Compound & Space group & Functional & Result \\
\hline
Sr₃Y₂Sb₄ & R3c & r2SCAN meta-GGA & net magnetic moment 0.00 μB per formula unit \\
BiSnO₂Br & I4mm & r2SCAN+rVV10 & total magnetic moment per formula unit 0.00 μB \\
MnCo₃ & P6₃/mmc & r2SCAN meta-GGA & total spin moment 8.81 μB/formula unit \\
GeSb₄Te₄ & P-3m1 & r2SCAN+rVV10 & net magnetic moment 0.00 μB per formula unit \\